Compound; Symmetry; Functional; Heat of formation [eV per atom]
tetragonal Co1 In5 La1; P4/mmm, no. 123; r²SCAN; -0.3
trigonal Pb2 Se5 Sn4 Te1; P3m1, no. 156; GGA-PBEsol; -0.4
Co6Ni5Rh; Cmmm; r²SCAN; 0.0
orthorhombic B3 C1 Sc2; Pmm2, no. 25; r²SCAN; -0.8